crystal & space group & functional & remark & result \\
\hline
4H-SiC:Al,Ge ([Al] = 10^19.6 cm⁻³, [Ge] = 10^19.8 cm⁻³, growth temperature 1750 °C, anion share 1) & - & HSE06 defect energies in mass action & in holes, at the solubility limit & log10 of the doping limit per cm³ 18.57 \\
CuThLiAs2 & P3m1 & r2SCAN, of the electrons alone, at long wavelengths & - & refractive index 3.792; birefringence 0.129 \\
CaIn$_2$Te$_3$I$_2$ & P3m1, trigonal & r2SCAN+rVV10 & - & density 5.13 g/cm³; energy above competing phases 24 meV/atom; cohesive energy 3.17 eV/atom \\
BaTb2CoO5 & Immm & r²SCAN & 4f moments left out & net magnetic moment 0.00 μB per atom \\